DFT results

Task: estimate the GGA-PBEsol result for Ag3I2ClBr6 [C2/m].
Answer: volume of the conventional unit cell (Z = 2) 696.8 Å³ and volume per atom 29.03 Å³

Task: estimate the HSE06 result for Cs4BeGa3Ti3O12(AsO4) [P2_1].
Answer: unit-cell volume (56 atoms) 1011 Å³

Q: What does PET-MAD-S 1.6 (machine-learned potential) give for B20 OsSi?
A: The volume of the unit cell is 107.4 Å³ and the number of formula units Z is 4.

Q: What does r2SCAN+rVV10 give for SnPtSe4 [Imma]?
A: The unit cell volume is 597.9 Å³, the number of atoms in the cell is 24 and the volume per atom is 24.91 Å³.